Calculated properties

According to DFT (r2SCAN), CaLaAgSe3 in P21/m has an average distance from the Se site to the atoms in its nearest-neighbour shell of 2.920 Å.